We ran PET-OMAD-S (machine-learned potential) on Hg2GeSe4 (I-4) and found that its conventional cell volume (14 atoms) is 363.5 Å³.
We ran DFT (r2SCAN) on NiRu<sub>5</sub> (P-3m1, #164) and found that its cell volume V (12 atoms) is 157.2 Å³.
When Ni<sub>4</sub>IrW (F-43m, #216) is calculated with DFT (r2SCAN), the unit cell volume is 279.5 Å³, the number of formula units Z is 4 and the volume per atom is 11.65 Å³.
We ran DFT (r2SCAN) on FeAgSe<sub>2</sub> (Pna2<sub>1</sub>, #33) and found that its unit-cell volume is 385.4 Å³, its number of formula units Z is 4 and its volume per atom is 24.09 Å³.
When Ni<sub>4</sub>Si (I4/m, #87) is calculated with PET-OMAD-S (machine-learned potential), the cell volume V is 103.8 Å³, the number of atoms in the cell is 10 and the volume per atom is 10.38 Å³.
When scandium dioxide (C2/m, #12) is calculated with DFT (r2SCAN), the unit cell volume (Z = 4) is 126.5 Å³ and the volume per atom is 10.54 Å³.
We ran DFT-LDA on OsRuSi<sub>2</sub> (P4/mmm, #123) and found that its unit-cell volume (4 atoms) is 49.10 Å³.
When Zn<sub>2</sub>Au<sub>2</sub>CaBa (P-3m1, #164) is calculated with optB88-vdW, the volume of the unit cell is 144.5 Å³ and the number of formula units Z is 1.
When monazite-type europium phosphate is calculated with BLYP, the cell volume is 307.7 Å³, the number of formula units Z is 4 and the volume per atom is 12.82 Å³.
When SnAc<sub>3</sub>Se<sub>2</sub> (P-3m1, #164) is calculated with r²SCAN+rVV10, the unit cell volume (Z = 1) is 206.4 Å³ and the volume per atom is 34.40 Å³.
When BaAgF<sub>3</sub> (Pm-3m, #221) is calculated with PET-MAD-S 1.6 (machine-learned potential), the unit cell volume (Z = 1) is 90.50 Å³ and the volume per atom is 18.10 Å³.
We ran r²SCAN+D3(BJ) on TiSn<sub>2</sub>S<sub>3</sub>Se<sub>3</sub> (P3m1, #156) and found that its unit cell volume (9 atoms) is 210.4 Å³.
When In<sub>3</sub>Ir<sub>2</sub>Ti<sub>3</sub> (P-62m, #189) is calculated with PET-MAD-S 1.6 (machine-learned potential), the unit-cell volume (Z = 1) is 141.7 Å³.
We ran DFT (PBEsol) on CuAgAs2N4 (I-4, no. 82) and found that its volume of the unit cell is 190.9 Å³, its number of atoms in the cell is 16 and its volume per atom is 11.93 Å³.
When Cu<sub>2</sub>CaO<sub>2</sub> (I4<sub>1</sub>/amd, #141) is calculated with rigid-ion Morse (force field) (remark: doubtful: it relaxed to a cell whose proportions differ from the given one's by over 8%), the conventional cell volume is 228.3 Å³ and the number of formula units Z is 4.
We ran hybrid DFT (HSE06) on Al<sub>4</sub>P<sub>2</sub>AsSb (I-4, #82) and found that its cell volume V (16 atoms) is 369.0 Å³.
We ran DFT (PBE) on In3P2As (Cm) and found that its cell volume is 664.8 Å³ and its number of formula units Z is 4.
We ran GAM on InSc3N4 (Imm2) and found that its cell volume is 226.9 Å³, its number of formula units Z is 2 and its volume per atom is 14.18 Å³.
We ran PET-OMat-S+D3(BJ) (machine-learned potential) on AlYCl<sub>6</sub> (C2, #5) and found that its unit cell volume (16 atoms) is 415.9 Å³.
When ZnCr2O4 (Fd-3m) is calculated with revPBE, the unit cell volume is 602.0 Å³ and the number of formula units Z is 8.
When Ge3Sn2SeTe4 (I4mm) is calculated with hybrid DFT (HSE06), the volume of the unit cell is 572.0 Å³ and the number of atoms in the cell is 20.
When Cu<sub>3</sub>AsS<sub>4</sub> (P-43m, #215) is calculated with optPBE-vdW, the unit cell volume is 154.0 Å³, the number of atoms in the cell is 8 and the volume per atom is 19.25 Å³.
We ran HSE12 on Al<sub>4</sub>NiLaGe<sub>2</sub> (R-3m, #166) and found that its unit cell volume (hexagonal axes) is 465.7 Å³ and its number of formula units Z is 3.
When indium antimonide (I4/m, #87) is calculated with hybrid DFT (HSE06), the unit cell volume is 444.8 Å³ and the number of formula units Z is 8.
When CdBaGeS<sub>4</sub> (P2<sub>1</sub>/m, #11) is calculated with DFT (r2SCAN), the unit cell volume (Z = 2) is 354.8 Å³.
When RhIrMo<sub>6</sub> (Pm-3, #200) is calculated with MACE-MPA-0 (machine-learned potential), the cell volume V (Z = 1) is 122.6 Å³ and the volume per atom is 15.33 Å³.
We ran r²SCAN+rVV10 on Y2Mn3P4 (Cmce) and found that its unit-cell volume is 606.6 Å³ and its number of formula units Z is 4.
When Cu<sub>4</sub>CaSrO<sub>4</sub> (I-4m2, #119) is calculated with DFT (r2SCAN), the volume of the unit cell is 277.2 Å³ and the number of atoms in the cell is 20.
We ran PBE+D3 on cubic lithium iodide and found that its volume of the conventional unit cell is 211.8 Å³, its number of atoms in the cell is 8 and its volume per atom is 26.48 Å³.
We ran AM05 on BiGa<sub>2</sub>As (P-4m2, #115) and found that its volume of the unit cell is 108.6 Å³ and its number of atoms in the cell is 4.
When Ga2PAs (P-1) is calculated with DFT (PBEsol), the unit cell volume is 141.8 Å³ and the number of formula units Z is 2.
We ran DFT (r2SCAN) on InThTe (P4/nmm) and found that its cell volume V (Z = 2) is 178.9 Å³ and its volume per atom is 29.81 Å³.